| crystal | symmetry | theory | result |
|---|---|---|---|
| WRhPt<sub>3</sub> | C2/c, no. 15 | r²SCAN | cell volume (20 atoms) 298.6 Å³; volume per atom 14.93 Å³ |
| ZrNbMo<sub>2</sub>Cr<sub>4</sub>C<sub>4</sub> | I4mm, no. 107 | GGA-PBEsol | volume of the unit cell (24 atoms) 270.7 Å³; volume per atom 11.28 Å³ |
| Ba4SiN4 | P-43n | r2SCAN+rVV10 | unit-cell volume (Z = 8) 1374 Å³ |
| WVSe<sub>2</sub>Te<sub>2</sub> | P3m1, no. 156 | vdW-DF-C09 | unit cell volume 134.5 Å³; number of formula units Z 1 |